Calculations on Pd<sub>15</sub>AuIn<sub>4</sub> [P4/mmm] with r2SCAN yield an interband ε2 (0.5 eV) of 115, an interband ε2 (0.75 eV) of 68, an interband ε2 (1 eV) of 34, an interband ε2 (1.25 eV) of 25, an interband ε2 (1.5 eV) of 22 and an interband ε2 (2 eV) of 21.
Calculations on substitutional chlorine on the sulfur site (ClS) in Sc<sub>2</sub>S<sub>3</sub> [P-1] (Wyckoff position 2i (0.35, 0.22, 0.38), at the chemical potential limit that most favours the defect) with r2SCAN with HSE06 band edges yield a formation energy with Fermi level in mid gap of -0.26 eV.
With PBEsol, we obtain for Na<sub>2</sub>ZrBr<sub>6</sub> [Fm-3m] a lowest optical phonon at the zone centre (negative if imaginary) of -72.99 cm⁻¹, a mean electronic relative permittivity of 3.901, a long-wavelength refractive index (mean over directions) of 1.975 and a birefringence (extraordinary less ordinary index) of 0.000.
With r2SCAN+U+rVV10, we obtain for TiRuCl<sub>6</sub> [P31m] a mean electron mass of 3.50 m_e.
With r2SCAN+rVV10, we obtain for C<sub>26</sub>H<sub>34</sub>N<sub>4</sub>O<sub>6</sub>S<sub>2</sub> [P-1] an energy above hull of 153 meV/atom, a cohesive energy of 4.73 eV/atom and a density of 1.43 g/cm³.
Calculations on La<sub>2</sub>Ni<sub>3</sub>CuSi<sub>4</sub> [P-4m2] with r2SCAN yield a field gradient Vzz (La) of 5.09 ×10²¹ V/m², a field gradient's asymmetry (La) of 0.31, a quadrupole coupling size (La) of 25.3 MHz, a highest NQR line (La) of 5.38 MHz, a field gradient Vzz (Cu) of -0.31 ×10²¹ V/m² and a field gradient's asymmetry (Cu) of 0.00.
With r2SCAN+rVV10, we obtain for ordered GeTe<sub>0.25</sub>S<sub>0.75</sub> [Pmn2<sub>1</sub>] a density of 4.66 g/cm³, an energy above competing phases of 122 meV/atom and a cohesive energy of 3.60 eV/atom.
Calculations on ordered MoGe<sub>0.5</sub>Si<sub>1.5</sub> [C2] with PBEsol yield a longitudinal speed of sound in a polycrystal of 7.126 km/s, a transverse speed of sound in a polycrystal of 4.027 km/s and an elastic Debye temperature of 558.2 K.
Calculations on electrons in SrCa3Hf4O12 [Pm] with HSE06+SOC yield a highest power factor over relaxation time (300 K) of 7.7 ×10¹⁰ W/(m K² s), a highest power factor over relaxation time (600 K) of 28 ×10¹⁰ W/(m K² s) and a highest power factor over relaxation time (900 K) of 51 ×10¹⁰ W/(m K² s).
Calculations on LaY<sub>4</sub>P<sub>5</sub>(001) [Immm] (d<sub>slab</sub> = 10.0 Å) with optB88-vdW yield a work function of 3.54 eV.
With r2SCAN, we obtain for Ba2SrPt9 [R-3m] an interband ε2 (0.5 eV) of 50, an interband ε2 (0.75 eV) of 34, an interband ε2 (1 eV) of 40, an interband ε2 (1.25 eV) of 34, an interband ε2 (1.5 eV) of 34 and an interband ε2 (2 eV) of 23.
With r2SCAN+rVV10, we obtain for C<sub>13</sub>H<sub>9</sub>ClN<sub>2</sub>O<sub>4</sub> [P-1] a hole mass (at 22° from the normal to the bc plane) of 14 m_e and a hole mass (at 18° from [11−1]) of 29 m_e.
With PBEsol, we obtain for monoclinic Cu<sub>2</sub>GeS<sub>3</sub> ((100) plane strained biaxially by -3%, remaining dimensions unchanged) a mean electron mass of 0.10 m_e.
With r2SCAN, we obtain for NaGaPH [P3m1] an energy above hull of 16 meV/atom, a cohesive energy of 2.86 eV/atom and a density of 3.00 g/cm³.
Calculations on Na<sub>2</sub>Sn<sub>3</sub>Cl<sub>8</sub> [C2/m] with r2SCAN+rVV10 shifted to the HSE06 gap yield a refractive index at long wavelengths of 1.98, an electronic permittivity of 3.93, a refractive index at 589 nm of 2.06, a birefringence at long wavelengths of 0.013, a birefringence at 589 nm of 0.012 and a Abbe number of 16.
Calculations on Cs<sub>3</sub>Ce<sub>3</sub>PaSe<sub>8</sub> [R-3m] with r2SCAN+rVV10 yield a volume of 36.8 Å³/atom.